DFT results

Formula	Symmetry	Case	Method	Result
BaOsF6	R-3m	-	HSE12	theoretical gap between filled and empty levels 2.860 eV; largest spin moment on one atom 1.270 μB
langbeinite-type Rb2Cd2Be3F12	-	-	HSE06 hybrid DFT	theoretical least direct gap 7.59 eV; theoretical band gap with spin-orbit coupling 7.56 eV
ScHfN2(10-14) surface	R-3m, rhombohedral	outermost layer ScHfN2, subsurface ScHfN2	r2SCAN meta-GGA	surface energy 1.55 J/m²
BeHg2Te3	Cmc21, orthorhombic	-	HSE06 hybrid DFT	volume 30.2 Å³ per atom